Computed values

Calculations on CuPt-ordered Al0.5Ga0.5As (R3m, no. 160) with DFT (PBEsol) yield a unit cell volume (hexagonal axes) of 276.0 Å³ and a number of atoms in the cell of 12. With r2SCAN+rVV10, we obtain for Ba(AsF6)2 (P1, no. 1) a unit cell volume of 211.1 Å³ and a number of formula units Z of 1. With HSE06 hybrid DFT, we obtain for Y2IrAuC (P4/mmm) a unit cell volume (Z = 1) of 95.91 Å³ and a volume per atom of 19.18 Å³. Calculations on BaLa2Ag2In2 (R-3m, no. 166) with r2SCAN meta-GGA yield a cell volume (hexagonal axes, 21 atoms) of 657.3 Å³. Calculations on SnGeSi (Imm2, no. 44) with DFT (PBE) yield a unit cell volume (12 atoms) of 318.4 Å³. With GFN1-xTB (tight binding), we obtain for LiZnC12 (P6/mmm, no. 191) a conventional cell volume of 159.5 Å³, a number of atoms in the cell of 14 and a volume per atom of 11.39 Å³. With r2SCAN meta-GGA, we obtain for Nb3Fe3Be2B (P-62m) a unit cell volume of 105.8 Å³ and a number of atoms in the cell of 9. With optB88-vdW, we obtain for CuInGe (F-43m, no. 216) a unit cell volume of 256.5 Å³ and a number of atoms in the cell of 12. With PET-OMat-S (machine-learned potential), we obtain for In2SnGeTe4 (P2/m, no. 10) a unit-cell volume of 243.9 Å³, a number of formula units Z of 1 and a volume per atom of 30.49 Å³. With r2SCAN meta-GGA, we obtain for Cu2Si2PBi3 (C2, no. 5) a unit cell volume of 402.1 Å³ and a number of atoms in the cell of 16. With r2SCAN meta-GGA, we obtain for GdScS3 (Pnma) a cell volume (20 atoms) of 431.4 Å³ and a volume per atom of 21.57 Å³. Calculations on LaTlSe2 (R-3m, no. 166) with r2SCAN meta-GGA yield a cell volume (hexagonal axes) of 388.2 Å³ and a number of atoms in the cell of 12. Calculations on HfNbMoS6 (R3) with DFT-LDA (remark: not the ground state; doubtful) yield a unit cell volume (hexagonal axes) of 483.2 Å³ and a number of formula units Z of 3. Calculations on InVSe2 (P-6m2, no. 187) with r2SCAN meta-GGA yield a unit cell volume of 87.02 Å³ and a number of atoms in the cell of 4. With r2SCANh, we obtain for ZrMoN2 (Pnma, no. 62) a unit-cell volume of 174.9 Å³ and a number of atoms in the cell of 16. With r2SCAN meta-GGA, we obtain for K2PdBr4 (P4/mmm, no. 123) a unit cell volume (Z = 1) of 238.0 Å³. Calculations on L12 Fe3Ga with r2SCAN meta-GGA yield a unit cell volume (4 atoms) of 48.28 Å³ and a volume per atom of 12.07 Å³. Calculations on SrMg3O4 (Pm-3m, no. 221) with MACE-MPA-0 (machine-learned potential) yield a volume of the unit cell (Z = 1) of 97.87 Å³. Calculations on CoSn (Pm-3m) with M06-SX yield a unit cell volume (2 atoms) of 31.62 Å³. With DFT (PBE), we obtain for Cs4OI2 (I4/mmm, no. 139) a unit cell volume of 691.0 Å³ and a number of formula units Z of 2. Calculations on NaLuZnWO6 (P2_1, no. 4) with r2SCANh yield a cell volume V (20 atoms) of 224.8 Å³. Calculations on Bi4SSeTe4 (Cm) with SevenNet-0+D3(BJ) (machine-learned potential) yield a unit cell volume of 626.2 Å³ and a number of atoms in the cell of 20. With MS2, we obtain for GaB2N2P (I-4m2, no. 119) a cell volume V (12 atoms) of 116.7 Å³. Calculations on Ti2NAs (R3m) with r2SCAN meta-GGA yield a cell volume V (hexagonal axes, Z = 3) of 153.9 Å³. Calculations on NaPaO3 (R3c, no. 161) with r2SCAN+rVV10 yield a cell volume (hexagonal axes, 30 atoms) of 436.8 Å³. With r2SCAN meta-GGA, we obtain for PrRhSi (P4/nmm) (remark: doubtful: the cell isn't fully relaxed) a cell volume (6 atoms) of 118.3 Å³ and a volume per atom of 19.72 Å³. With r2SCAN+D3(BJ), we obtain for C4H12Si (Pnma) a conventional cell volume (68 atoms) of 624.8 Å³ and a volume per atom of 9.189 Å³. With r2SCAN meta-GGA, we obtain for ordered LaScHf0.5Zr0.5Pt2 (C222, no. 21) a unit cell volume (20 atoms) of 460.4 Å³ and a volume per atom of 23.02 Å³. With PET-OMat-S (machine-learned potential), we obtain for MgBeZn4Te6 (P3m1, no. 156) a cell volume V (12 atoms) of 350.4 Å³ and a volume per atom of 29.20 Å³. With HSE06 hybrid DFT, we obtain for Sr2LaCu3O6 (Pmma) a unit-cell volume of 349.0 Å³ and a number of atoms in the cell of 24. With MACE-MPA-0 (machine-learned potential), we obtain for TaW2 (I4/mmm, no. 139) a volume of the unit cell (6 atoms) of 100.2 Å³. Calculations on NbRu2RhAl2 (P2/m, no. 10) with MACE-MPA-0 (machine-learned potential) yield a unit cell volume (Z = 1) of 87.14 Å³.